Within r2SCAN meta-GGA, PdZn<sub>2</sub>Al (P4/mmm, tetragonal) is found to have an energy width ΔE of the hyperbolic window of 0.00 eV and a ⟨ε<sub>2</sub>^inter⟩ (800–2500 nm) of 17.
C<sub>3</sub>H<sub>7</sub>N<sub>2</sub>NaO<sub>5</sub> (P2<sub>1</sub>2<sub>1</sub>2<sub>1</sub>, orthorhombic) was studied in r2SCAN+rVV10, where its energy above the convex hull equals 318 meV atom⁻¹, its E<sub>coh</sub> per atom equals 4.25 eV atom⁻¹ and its crystal density equals 1.82 g/cc.
Hg<sub>2</sub>CdTe<sub>2</sub>Se (Cmc2<sub>1</sub>, orthorhombic) was studied in HSE06+SOC, where its relaxation-time-normalized electrical conductivity of the undoped crystal parallel to the c axis at 300 K equals 0.0072 ×10¹⁸ per Ω m s, its relaxation-time-normalized electrical conductivity of the undoped crystal parallel to the c axis at 600 K equals 0.21 ×10¹⁸ per Ω m s and its relaxation-time-normalized electrical conductivity of the undoped crystal parallel to the c axis at 900 K equals 0.77 ×10¹⁸ per Ω m s.
Within HSE06 hybrid DFT, C<sub>16</sub>H<sub>16</sub>BrNO<sub>4</sub> (Cc, monoclinic) is found to have a calculated E<sub>gap</sub> of 3.91 eV.